formula & symmetry & theory & result \\
\hline
SmMn4Co8 & I4/mmm & r2SCAN meta-GGA & mean atoms-in-molecules (AIM) charge on Sm 1.51 e; mean atoms-in-molecules (AIM) charge on Mn 0.19 e; mean atoms-in-molecules (AIM) charge on Co -0.29 e \\
YZnSi & P63/mmc & r2SCAN meta-GGA & mean atoms-in-molecules (AIM) charge on Y 1.68 e; mean atoms-in-molecules (AIM) charge on Zn -0.54 e; mean atoms-in-molecules (AIM) charge on Si -1.14 e \\
Cu₆Sr₂Ge₂P₃ & I4/mmm, #139 & r2SCAN meta-GGA & mean atoms-in-molecules (AIM) charge on Sr 1.37 e; mean atoms-in-molecules (AIM) charge on Cu 0.14 e; mean atoms-in-molecules (AIM) charge on Ge -0.36 e; mean atoms-in-molecules (AIM) charge on P -0.95 e \\
Ni₂₀Zr₃B₆ & Fm3̄m, #225 & r2SCAN meta-GGA & mean atoms-in-molecules (AIM) charge on Zr 1.68 e; mean atoms-in-molecules (AIM) charge on Ni -0.15 e; mean atoms-in-molecules (AIM) charge on B -0.35 e \\
RhBa₂KH₈ & P3̄m1, #164 & r2SCAN meta-GGA & mean atoms-in-molecules (AIM) charge on K 0.81 e; mean atoms-in-molecules (AIM) charge on Ba 1.49 e; mean atoms-in-molecules (AIM) charge on Rh 0.08 e; mean atoms-in-molecules (AIM) charge on H -0.48 e \\
Cr5As & C2/m & r2SCAN meta-GGA & mean atoms-in-molecules (AIM) charge on Cr 0.23 e; mean atoms-in-molecules (AIM) charge on As -1.16 e \\
ScYSb & I4/mmm, #139 & r2SCAN+rVV10 & mean atoms-in-molecules (AIM) charge on Y 1.47 e; mean atoms-in-molecules (AIM) charge on Sc 0.81 e; mean atoms-in-molecules (AIM) charge on Sb -2.28 e \\
C8H9NO3 & P-1 & r2SCAN+rVV10 & mean atoms-in-molecules (AIM) charge on C 0.49 e; mean atoms-in-molecules (AIM) charge on H 0.12 e; mean atoms-in-molecules (AIM) charge on O -1.22 e; mean atoms-in-molecules (AIM) charge on N -1.33 e \\
SnN2 & Pa-3 & r2SCAN meta-GGA & mean atoms-in-molecules (AIM) charge on Sn 2.16 e; mean atoms-in-molecules (AIM) charge on N -1.08 e \\
CsInCl2 & C2/m & r2SCAN+rVV10 & mean atoms-in-molecules (AIM) charge on Cs 0.85 e; mean atoms-in-molecules (AIM) charge on In 0.71 e; mean atoms-in-molecules (AIM) charge on Cl -0.78 e \\
ZnK₂P₂O₇ & P4₂/mnm, #136 & r2SCAN meta-GGA & mean atoms-in-molecules (AIM) charge on K 0.88 e; mean atoms-in-molecules (AIM) charge on Zn 1.41 e; mean atoms-in-molecules (AIM) charge on P 3.86 e; mean atoms-in-molecules (AIM) charge on O -1.56 e \\
NpCaRb₂O₆ & Fm3̄m, #225 & r2SCAN meta-GGA & mean atoms-in-molecules (AIM) charge on Rb 0.86 e; mean atoms-in-molecules (AIM) charge on Ca 1.62 e; mean atoms-in-molecules (AIM) charge on Np 2.91 e; mean atoms-in-molecules (AIM) charge on O -1.04 e \\
scheelite-type TcNaO₄ & - & r2SCAN meta-GGA & mean atoms-in-molecules (AIM) charge on Na 0.92 e; mean atoms-in-molecules (AIM) charge on Tc 2.63 e; mean atoms-in-molecules (AIM) charge on O -0.89 e \\
ZnBeTe2 & P-4m2 & r2SCAN+rVV10 & mean atoms-in-molecules (AIM) charge on Zn 0.57 e; mean atoms-in-molecules (AIM) charge on Be 1.55 e; mean atoms-in-molecules (AIM) charge on Te -1.06 e \\
Al₉Ni₃Y & R32, #155 & r2SCAN meta-GGA & mean atoms-in-molecules (AIM) charge on Y 1.50 e; mean atoms-in-molecules (AIM) charge on Ni -3.81 e; mean atoms-in-molecules (AIM) charge on Al 1.16 e \\
Ba2LaIrO6 & Fm-3m & r2SCAN meta-GGA & mean atoms-in-molecules (AIM) charge on Ba 1.59 e; mean atoms-in-molecules (AIM) charge on La 2.04 e; mean atoms-in-molecules (AIM) charge on Ir 2.07 e; mean atoms-in-molecules (AIM) charge on O -1.22 e \\